First-principles data

* MgS(100)/LaOS(110) junction: r²SCAN+rVV10 W_sep 0.56 J/m², d_min (film–substrate) 2.52 Å, interface dipole 0.72 eV